1. Ca2CdCo3O6 (space group Fmmm): PBE+U conventional cell volume (96 atoms) 1297 Å³
2. hexagonal Li3P (space group P63/mmc): DFT (PBEsol) (remark: doubtful) conventional cell volume (8 atoms) 114.7 Å³, volume per atom 14.34 Å³
3. NbWMo2 (space group F-43m): LAK conventional cell volume 270.1 Å³, number of atoms in the cell 16
4. Sc2Pd8Si3As2 (space group Cmce): r2SCAN meta-GGA conventional cell volume (60 atoms) 970.8 Å³